First-principles data

formula, symmetry, system, theory, remark, result, experiment
LiAgBr2, "P-4m2, tetragonal", -, r2SCAN+rVV10, -, "valence-band hole effective mass within the ab plane 1.8 m_e; c-axis hole mass mh,c 2.5 m_e", -
Sr2Y2Hf2O9, "P-3c1, trigonal", -, HSE06, -, computed band gap 5.52 eV, -
C10H5BrO3, "P-1, triclinic", -, r2SCAN+rVV10, -, per-atom electron population of the occupied Br(4p) states 5.0; mean energy of the filled bromine 4p states measured from the valence band edge -1.99 eV, -
Mg12AuIn3, P4/mmm, "neutral Ar interstitial, 32-atom cell", mBEEF, -, average DOS within approximately ±0.4 eV of the Fermi level 0.381 states/eV per atom, -
LiTlInF6, P312, -, r2SCAN, -, energy above the convex hull 104 meV/atom; atomisation energy per atom 3.80 eV per atom; crystal density 5.73 g/cc; ΔHf (incl. SOC) -2.521 eV per atom, -
zinc-blende cadmium telluride, "F-43m, cubic", substitutional iodine impurity at the tellurium site (I_{Te}), HSE06, further charges may be stable, (1+/0) CTL above the VBM 1.56 eV; (1+/0) CTL below the CBM 0.01 eV, "CdTe (F-43m): defect level below the conduction band 14 meV, or 0.014 eV (for I, donor, Te site, photoluminescence), defect level below the conduction band 14.8 meV (for I, donor, Te site, Hall effect)"
YPd3Au4, "Immm, orthorhombic", -, r2SCAN, -, CIE L* 77; CIELAB red-green coordinate a* -1; b* -1; metric chroma C*ab 1, -
BaAg2SnSe2S2, C2, electrons, r2SCAN + spin-orbit coupling, "The undoped crystal's own electrons and holes change the coefficient by 10 μV/K or more up to 10¹⁸ per cm³ at 900 K, and the second set's often at heavier doping and lower temperature too. Those values hang on the gap, and on giving electrons and holes the same relaxation time. r2SCAN usually makes a gap too narrow. HSE06 gives these bands a gap of 1.10 eV", thermopower at 600 K for a doping level of 1e+18 cm⁻³ -431 uV/K; thermopower at 600 K for a doping level of 1e+19 cm⁻³ -242 uV/K; thermopower at 600 K for a doping level of 1e+20 cm⁻³ -93 uV/K; thermopower at 600 K for a doping level of 1e+21 cm⁻³ -60 uV/K, -